DFT results

r2SCAN meta-GGA run on Cu2O3 (space group Ia-3) finished: Cv(50 K) = 12.0 J/(mol K), Cv(100 K) = 38.5 J/(mol K), Cv(200 K) = 77.5 J/(mol K), Cv(298 K) = 97.5 J/(mol K), Cv(600 K) = 116.5 J/(mol K), Cv(1000 K) = 121.5 J/(mol K)
r2SCAN+U run on CrMoF6 (space group R-3) finished: Cv(50 K) = 24.8 J/(mol K), Cv(100 K) = 72.0 J/(mol K), Cv(200 K) = 132.8 J/(mol K), Cv(298 K) = 161.6 J/(mol K), Cv(600 K) = 188.0 J/(mol K), Cv(1000 K) = 195.2 J/(mol K)
r2SCAN meta-GGA run on W2ScCuO8 (space group P-1) finished: Cv(50 K) = 43 J/(mol K), Cv(100 K) = 100 J/(mol K), Cv(200 K) = 180 J/(mol K), Cv(298 K) = 223 J/(mol K), Cv(600 K) = 274 J/(mol K), Cv(1000 K) = 289 J/(mol K)
r2SCAN meta-GGA run on CoHoC2 (space group Amm2) finished: Cv(50 K) = 14.4 J/(mol K), Cv(100 K) = 34.4 J/(mol K), Cv(200 K) = 59.6 J/(mol K), Cv(298 K) = 73.2 J/(mol K), Cv(600 K) = 89.6 J/(mol K), Cv(1000 K) = 95.6 J/(mol K)
r2SCAN meta-GGA run on DySnGe (space group Cmcm) finished: Cv(50 K) = 33.6 J/(mol K), Cv(100 K) = 58.5 J/(mol K), Cv(200 K) = 70.2 J/(mol K), Cv(298 K) = 72.6 J/(mol K), Cv(600 K) = 74.4 J/(mol K), Cv(1000 K) = 74.7 J/(mol K)
r2SCAN meta-GGA run on half-Heusler NiTbSb (space group F-43m) finished: Cv(50 K) = 25.5 J/(mol K), Cv(100 K) = 54.0 J/(mol K), Cv(200 K) = 68.7 J/(mol K), Cv(298 K) = 72.0 J/(mol K), Cv(600 K) = 74.1 J/(mol K), Cv(1000 K) = 74.7 J/(mol K)
r2SCAN meta-GGA run on W2InLiO8 (space group C2/c) finished: Cv(50 K) = 34 J/(mol K), Cv(100 K) = 90 J/(mol K), Cv(200 K) = 174 J/(mol K), Cv(298 K) = 221 J/(mol K), Cv(600 K) = 272 J/(mol K), Cv(1000 K) = 289 J/(mol K)
r2SCAN meta-GGA run on B2 OsZr finished: Cv(50 K) = 12.2 J/(mol K), Cv(100 K) = 31.6 J/(mol K), Cv(200 K) = 44.0 J/(mol K), Cv(298 K) = 47.0 J/(mol K), Cv(600 K) = 49.2 J/(mol K), Cv(1000 K) = 49.6 J/(mol K)
r2SCAN meta-GGA run on CuAsSe (space group Pbcn) finished: Cv(50 K) = 25.2 J/(mol K), Cv(100 K) = 50.1 J/(mol K), Cv(200 K) = 66.9 J/(mol K), Cv(298 K) = 71.1 J/(mol K), Cv(600 K) = 73.8 J/(mol K), Cv(1000 K) = 74.4 J/(mol K)
r2SCAN meta-GGA run on K2PdS2O8 (space group P-1) finished: Cv(50 K) = 62 J/(mol K), Cv(100 K) = 120 J/(mol K), Cv(200 K) = 182 J/(mol K), Cv(298 K) = 222 J/(mol K), Cv(600 K) = 283 J/(mol K), Cv(1000 K) = 307 J/(mol K)
r2SCAN meta-GGA run on ilmenite-type SnCdO3 finished: Cv(50 K) = 19.0 J/(mol K), Cv(100 K) = 44.0 J/(mol K), Cv(200 K) = 79.5 J/(mol K), Cv(298 K) = 98.5 J/(mol K), Cv(600 K) = 117.0 J/(mol K), Cv(1000 K) = 122.0 J/(mol K)
r2SCAN meta-GGA run on ZrFe6Ge6 (space group P6/mmm) finished: Cv(50 K) = 61 J/(mol K), Cv(100 K) = 181 J/(mol K), Cv(200 K) = 274 J/(mol K), Cv(298 K) = 300 J/(mol K), Cv(600 K) = 318 J/(mol K), Cv(1000 K) = 322 J/(mol K)
r2SCAN meta-GGA run on sodalite-type Na4Ga3Ge3O12BH4 finished: Cv(50 K) = 84 J/(mol K), Cv(100 K) = 219 J/(mol K), Cv(200 K) = 375 J/(mol K), Cv(298 K) = 462 J/(mol K), Cv(600 K) = 575 J/(mol K), Cv(1000 K) = 626 J/(mol K)
r2SCAN meta-GGA run on D024 Pd3Ti finished: Cv(50 K) = 27.6 J/(mol K), Cv(100 K) = 66.4 J/(mol K), Cv(200 K) = 89.2 J/(mol K), Cv(298 K) = 94.8 J/(mol K), Cv(600 K) = 98.4 J/(mol K), Cv(1000 K) = 99.2 J/(mol K)
r2SCAN meta-GGA run on HfZnN2 (space group P3m1) finished: Cv(50 K) = 16.8 J/(mol K), Cv(100 K) = 36.8 J/(mol K), Cv(200 K) = 62.8 J/(mol K), Cv(298 K) = 77.6 J/(mol K), Cv(600 K) = 92.8 J/(mol K), Cv(1000 K) = 97.2 J/(mol K)
r2SCAN+U run on NiZnMg14O16 (space group Pmmm) finished: Cv(50 K) = 19 J/(mol K), Cv(100 K) = 144 J/(mol K), Cv(200 K) = 438 J/(mol K), Cv(298 K) = 595 J/(mol K), Cv(600 K) = 739 J/(mol K), Cv(1000 K) = 774 J/(mol K)
r2SCAN meta-GGA run on Heusler FeCo2Si finished: Cv(50 K) = 7.6 J/(mol K), Cv(100 K) = 38.4 J/(mol K), Cv(200 K) = 75.2 J/(mol K), Cv(298 K) = 87.6 J/(mol K), Cv(600 K) = 96.4 J/(mol K), Cv(1000 K) = 98.4 J/(mol K)
r2SCAN meta-GGA run on InNi21B20 (space group Pm-3m) finished: Cv(50 K) = 122 J/(mol K), Cv(100 K) = 340 J/(mol K), Cv(200 K) = 613 J/(mol K), Cv(298 K) = 773 J/(mol K), Cv(600 K) = 958 J/(mol K), Cv(1000 K) = 1012 J/(mol K)
r2SCAN meta-GGA run on ZnMg5N4 (space group Pmmn) finished: Cv(50 K) = 17 J/(mol K), Cv(100 K) = 63 J/(mol K), Cv(200 K) = 145 J/(mol K), Cv(298 K) = 189 J/(mol K), Cv(600 K) = 231 J/(mol K), Cv(1000 K) = 243 J/(mol K)
r2SCAN+rVV10 run on Rb2N3I (space group P4/mbm) finished: Cv(50 K) = 66.6 J/(mol K), Cv(100 K) = 97.2 J/(mol K), Cv(200 K) = 114.0 J/(mol K), Cv(298 K) = 121.8 J/(mol K), Cv(600 K) = 134.4 J/(mol K), Cv(1000 K) = 141.6 J/(mol K)
r2SCAN meta-GGA run on ScYF6 (space group Fm-3m) finished: Cv(50 K) = 47.2 J/(mol K), Cv(100 K) = 97.6 J/(mol K), Cv(200 K) = 148.8 J/(mol K), Cv(298 K) = 171.2 J/(mol K), Cv(600 K) = 191.2 J/(mol K), Cv(1000 K) = 196.8 J/(mol K)
r2SCAN meta-GGA run on CdCuF4 (space group I4/mcm) finished: Cv(50 K) = 27.6 J/(mol K), Cv(100 K) = 67.8 J/(mol K), Cv(200 K) = 112.2 J/(mol K), Cv(298 K) = 129.6 J/(mol K), Cv(600 K) = 144.0 J/(mol K), Cv(1000 K) = 147.6 J/(mol K)
r2SCAN+rVV10 run on As2Te2S (space group R-3m) finished: Cv(50 K) = 56.0 J/(mol K), Cv(100 K) = 95.0 J/(mol K), Cv(200 K) = 115.5 J/(mol K), Cv(298 K) = 120.5 J/(mol K), Cv(600 K) = 123.5 J/(mol K), Cv(1000 K) = 124.5 J/(mol K)
r2SCAN+rVV10 run on BaInBF6 (space group P1) finished: Cv(50 K) = 65.7 J/(mol K), Cv(100 K) = 112.5 J/(mol K), Cv(200 K) = 155.7 J/(mol K), Cv(298 K) = 178.2 J/(mol K), Cv(600 K) = 207.0 J/(mol K), Cv(1000 K) = 216.9 J/(mol K)
r2SCAN meta-GGA run on Ca3SrF8 (space group Pm-3m) finished: Cv(50 K) = 34 J/(mol K), Cv(100 K) = 126 J/(mol K), Cv(200 K) = 229 J/(mol K), Cv(298 K) = 264 J/(mol K), Cv(600 K) = 290 J/(mol K), Cv(1000 K) = 296 J/(mol K)
r2SCAN+U run on brownmillerite Fe2Ca2O5 finished: Cv(50 K) = 22.5 J/(mol K), Cv(100 K) = 73.8 J/(mol K), Cv(200 K) = 145.8 J/(mol K), Cv(298 K) = 179.1 J/(mol K), Cv(600 K) = 210.6 J/(mol K), Cv(1000 K) = 219.6 J/(mol K) [experiment: heat capacity 46.19 cal/(mol K) (298 K)]
r2SCAN meta-GGA run on Ho2O6S (space group C2/c) finished: Cv(50 K) = 28.8 J/(mol K), Cv(100 K) = 71.1 J/(mol K), Cv(200 K) = 125.1 J/(mol K), Cv(298 K) = 156.6 J/(mol K), Cv(600 K) = 198.0 J/(mol K), Cv(1000 K) = 213.3 J/(mol K)
r2SCAN meta-GGA run on LiHC2O2 (space group P-1) finished: Cv(50 K) = 11.4 J/(mol K), Cv(100 K) = 30.6 J/(mol K), Cv(200 K) = 58.2 J/(mol K), Cv(298 K) = 76.8 J/(mol K), Cv(600 K) = 110.4 J/(mol K), Cv(1000 K) = 129.0 J/(mol K)
r2SCAN meta-GGA run on BiSrO2F (space group P21/m) finished: Cv(50 K) = 29.5 J/(mol K), Cv(100 K) = 62.0 J/(mol K), Cv(200 K) = 94.5 J/(mol K), Cv(298 K) = 108.0 J/(mol K), Cv(600 K) = 120.0 J/(mol K), Cv(1000 K) = 123.0 J/(mol K)
r2SCAN meta-GGA run on Zn4B6O12S (space group I-43m) finished: Cv(50 K) = 32 J/(mol K), Cv(100 K) = 108 J/(mol K), Cv(200 K) = 230 J/(mol K), Cv(298 K) = 327 J/(mol K), Cv(600 K) = 476 J/(mol K), Cv(1000 K) = 534 J/(mol K)
r2SCAN+rVV10 run on Cu2As2Se5 (space group C2/m) finished: Cv(50 K) = 95.4 J/(mol K), Cv(100 K) = 160.2 J/(mol K), Cv(200 K) = 203.4 J/(mol K), Cv(298 K) = 214.2 J/(mol K), Cv(600 K) = 222.3 J/(mol K), Cv(1000 K) = 223.2 J/(mol K)
r2SCAN meta-GGA run on skutterudite CoP3 finished: Cv(50 K) = 4.0 J/(mol K), Cv(100 K) = 24.0 J/(mol K), Cv(200 K) = 62.4 J/(mol K), Cv(298 K) = 79.6 J/(mol K), Cv(600 K) = 94.0 J/(mol K), Cv(1000 K) = 97.6 J/(mol K)